Computed values

Compound; Space group; Functional; Remark; Result; experimental value
Y2Nb2CSi2; C2/m; PBEsol+DMFT; -; electronic specific heat coefficient 13.006 mJ/(mol K²); -
RhCoAl2; Fm-3m; r2SCAN; -; "lowest zone-centre optic mode frequency (negative when imaginary) 229.7 cm^-1; mean linear expansion coefficient α at 300 K 8.445 10⁻⁶/K; overall Grueneisen parameter (T = 300 K) 1.754; constant-pressure heat capacity (Cp) at 300 K 89.08 J/(mol K); S(298.15 K) 91.60 J/(mol K)"; -
HfTi2N; Cmmm; r2SCAN+DMFT at 600 K with a fixed double counting; -; "proportion of states on the magnetic ions at the poorer edge of the DMFT band gap, defined as 0 if the gap is absent or set by a broad band 0.00 %; electronic heat capacity coefficient by DMFT 3.64 mJ/(mol K²)"; -
Ba3Lu2OsO9; P-3m1; r2SCAN; -; "E_hull 0.0 meV/atom; E_coh 6.16 eV atom⁻¹; Fermi-level density of states 0.40 per eV per atom; bare electronic specific heat coefficient γ 14.2 mJ/(mol K²); theoretical density 8.17 g/cc; ΔEf with SOC -2.929 eV atom⁻¹"; -
Zr6SnC; R-3; r2SCAN; -; "E_hull 79 meV/atom; E_coh 6.04 eV atom⁻¹; Fermi-level density of states 0.91 per eV per atom; bare electronic specific heat coefficient γ 17.04 mJ/(mol K²); theoretical density 6.69 g/cc; ΔEf with SOC -0.417 eV atom⁻¹"; -
NiPd8Ga2; C2/m; r2SCAN; -; "E_hull 48 meV/atom; E_coh 4.25 eV atom⁻¹; Fermi-level density of states 0.55 per eV per atom; bare electronic specific heat coefficient γ 14.3 mJ/(mol K²); theoretical density 10.93 g/cc"; -
CsZr2(PO4)3; R-3c; r2SCAN; -; "heat capacity Cv at 50 K 59 J/(mol K); heat capacity Cv at 100 K 137 J/(mol K); heat capacity Cv at 200 K 239 J/(mol K); heat capacity Cv at 298 K 301 J/(mol K); heat capacity Cv at 600 K 391 J/(mol K); heat capacity Cv at 1000 K 425 J/(mol K)"; -
LiH; Fm-3m; PBEsol; doubtful; "mean linear expansion coefficient α at 300 K 27.80 10⁻⁶/K; overall Grueneisen parameter (T = 300 K) 1.090; constant-pressure heat capacity (Cp) at 300 K 27.58 J/(mol K); S(298.15 K) 18.198 J/(mol K)"; linear thermal expansion coefficient 42.6 10⁻⁶/K (298 to 373 K), heat capacity 27.87 J/(mol K) (298 K), standard entropy 20 J/(mol K) (298.15 K)
Ti3IrAl2N; Fd-3m; r2SCAN; -; "E_hull 0.0 meV/atom; E_coh 5.93 eV atom⁻¹; Fermi-level density of states 0.47 per eV per atom; bare electronic specific heat coefficient γ 7.77 mJ/(mol K²); theoretical density 7.10 g/cc; ΔEf with SOC -1.190 eV atom⁻¹"; -
NiPS; P21/c; PBEsol+DMFT; -; electronic specific heat coefficient 5.205 mJ/(mol K²); -
Nb6AlSn; Pm-3; r2SCAN; -; "E_hull 23 meV/atom; E_coh 5.90 eV atom⁻¹; Fermi-level density of states 1.29 per eV per atom; bare electronic specific heat coefficient γ 24.40 mJ/(mol K²); theoretical density 8.09 g/cc; ΔEf with SOC -0.222 eV atom⁻¹"; -
YAgGe; F-43m; r2SCAN; -; "heat capacity Cv at 50 K 27.9 J/(mol K); heat capacity Cv at 100 K 54.6 J/(mol K); heat capacity Cv at 200 K 68.7 J/(mol K); heat capacity Cv at 298 K 72.0 J/(mol K); heat capacity Cv at 600 K 74.1 J/(mol K); heat capacity Cv at 1000 K 74.7 J/(mol K)"; -
Zr4AuC2Bi; P-6m2; r2SCAN; -; "E_hull 50 meV/atom; E_coh 6.21 eV atom⁻¹; Fermi-level density of states 0.63 per eV per atom; bare electronic specific heat coefficient γ 11.84 mJ/(mol K²); theoretical density 9.23 g/cc; ΔEf with SOC -0.751 eV atom⁻¹"; -
Ba6AgN; R-3; r2SCAN; -; "E_hull 61 meV/atom; E_coh 2.72 eV atom⁻¹; Fermi-level density of states 0.78 per eV per atom; bare electronic specific heat coefficient γ 14.80 mJ/(mol K²); theoretical density 4.16 g/cc"; -
LiTl3Mo2O8; P63mc; r2SCAN; -; "heat capacity Cv at 50 K 122 J/(mol K); heat capacity Cv at 100 K 178 J/(mol K); heat capacity Cv at 200 K 241 J/(mol K); heat capacity Cv at 298 K 277 J/(mol K); heat capacity Cv at 600 K 323 J/(mol K); heat capacity Cv at 1000 K 339 J/(mol K)"; -
KNO3-IV; -; r2SCAN; -; "vib. entropy (50 K) 20.0 J/(mol K); vib. entropy (100 K) 53.5 J/(mol K); vib. entropy (200 K) 100.5 J/(mol K); vib. entropy (298 K) 131.5 J/(mol K); vib. entropy (600 K) 198.0 J/(mol K); vib. entropy (1000 K) 254.5 J/(mol K)"; standard entropy 132.9 J/(mol K) (orthorhombic G0_2 type, 298 K)
Cu3Au-type TiZn3; -; r2SCAN; -; "heat capacity Cv at 50 K 28.0 J/(mol K); heat capacity Cv at 100 K 64.8 J/(mol K); heat capacity Cv at 200 K 88.4 J/(mol K); heat capacity Cv at 298 K 94.4 J/(mol K); heat capacity Cv at 600 K 98.4 J/(mol K); heat capacity Cv at 1000 K 99.2 J/(mol K)"; -
ordered In0.75Al0.25As0.5Sb0.5; Fmm2; PET-OMAD-S (machine-learned potential); -; "lowest zone-centre optic mode frequency (negative when imaginary) 45.59 cm^-1; mean linear expansion coefficient α at 300 K 5.083 10⁻⁶/K; overall Grueneisen parameter (T = 300 K) 0.573; constant-pressure heat capacity (Cp) at 300 K 47.46 J/(mol K); S(298.15 K) 79.06 J/(mol K)"; -
Mg3Ag7Zn2; I4/mmm; r2SCAN; -; "E_hull 14 meV/atom; E_coh 2.47 eV atom⁻¹; Fermi-level density of states 0.28 per eV per atom; bare electronic specific heat coefficient γ 8.0 mJ/(mol K²); theoretical density 7.83 g/cc"; -
Sr3Pd6Bi2Sb; P-3m1; r2SCAN; -; "E_hull 57 meV/atom; E_coh 3.77 eV atom⁻¹; Fermi-level density of states 0.34 per eV per atom; bare electronic specific heat coefficient γ 9.7 mJ/(mol K²); theoretical density 8.30 g/cc; ΔEf with SOC -0.669 eV atom⁻¹"; -
Ag12Zn3Al; P4/mmm; r2SCAN; -; "E_hull 26 meV/atom; E_coh 2.67 eV atom⁻¹; Fermi-level density of states 0.28 per eV per atom; bare electronic specific heat coefficient γ 10.6 mJ/(mol K²); theoretical density 9.53 g/cc"; -
Mg2Pd5; C2/c; r2SCAN; -; "E_hull 29 meV/atom; E_coh 3.91 eV atom⁻¹; Fermi-level density of states 0.35 per eV per atom; bare electronic specific heat coefficient γ 5.81 mJ/(mol K²); theoretical density 9.00 g/cc"; -
Ag2RuF8; C2/m; r2SCAN; -; "vib. entropy (50 K) 58 J/(mol K); vib. entropy (100 K) 132 J/(mol K); vib. entropy (200 K) 253 J/(mol K); vib. entropy (298 K) 342 J/(mol K); vib. entropy (600 K) 517 J/(mol K); vib. entropy (1000 K) 653 J/(mol K)"; -
Pd5Ag5Au2; C2/m; r2SCAN; -; "E_hull 6 meV/atom; E_coh 3.57 eV atom⁻¹; Fermi-level density of states 0.31 per eV per atom; bare electronic specific heat coefficient γ 8.9 mJ/(mol K²); theoretical density 12.49 g/cc; ΔEf with SOC -0.098 eV atom⁻¹"; -